Within the RPA on formation and cohesion (on r2SCAN's orbitals), InAlO3 (P63/mmc) is found to have a cohesive energy in the random-phase approximation of 5.22 eV per atom.

Within the RPA on formation and cohesion (on r2SCAN's orbitals), PbS (Cmcm) is found to have a cohesive energy in the random-phase approximation of 3.50 eV per atom and a formation energy E$_f$ at the RPA level of -0.631 eV per atom. In the lab, PbS (Fm-3m) shows a cohesive energy of 574.2 kJ/mol (298.15 K, atomisation enthalpy at 298 K) and a formation enthalpy of -100.4 kJ/mol (298 K).